Computed values

| Crystal | measured | Functional | Remark | Result |
|---|---|---|---|---|
| Fm-3m Ag(110) on C2/c NdNbO4(010) | - | r2SCAN+rVV10 with HSE06 band edges | this method failed a lab check: a barrier's change between two metals on one substrate; 4f levels left out | electron barrier 0.836 eV; hole barrier 4.35 eV |
| monolayer PdS2 on TaC(100) | - | r2SCAN+rVV10 with HSE06 band edges | this method failed a lab check: a barrier's change between two contacts, against spectra | electron barrier 0.653 eV; hole barrier 1.584 eV |
| TiSi₂(111) (Fddd) on top of orthorhombic RuGa₂(111) | - | r2SCAN+rVV10 with HSE06 band edges | this method failed a lab check: a barrier's change between two metals on one substrate | electron barrier 0.57 eV; hole barrier 0.02 eV |
| 4H-SiC covered by a-Ga₂O₃ | the interface of SiC with Ga2O3 (amorphous): conduction band offset = 0.89 eV (SiC's edge is the higher, amorphous Ga2O3 with 6H-SiC, by PVD, XPS Kraut method) | r2SCAN with hybrid band edges | a learned potential made the glass; this method failed a lab check: barrier for electrons | electron barrier -1.006 eV |
| orthorhombic TiSi(210) on top of tetragonal AgYTe₂(001) | - | r2SCAN+rVV10 with HSE06 band edges | this method failed a lab check: a barrier's change between two metals on one substrate | electron barrier 0.472 eV; hole barrier 0.965 eV |
| orthorhombic NiGe(101) on top of monoclinic GdTaO₄(010) | - | r2SCAN+rVV10 with HSE06 band edges | this method failed a lab check: a barrier's change between two metals on one substrate; 4f levels left out | electron barrier 1.05 eV; hole barrier 4.55 eV |
| cubic LaCd(111) on top of InSe(0001) (P6₃/mmc) | - | r2SCAN+rVV10 with HSE06 band edges | this method failed a lab check: a barrier's change between two metals on one substrate | electron barrier 0.838 eV; hole barrier 0.284 eV |
| cubic Co₂MnGe(110) on top of orthorhombic YScO₃(001) | - | r2SCAN+rVV10 with HSE06 band edges | this method failed a lab check: a barrier's change between two metals on one substrate | electron barrier 3.02 eV; hole barrier 3.29 eV |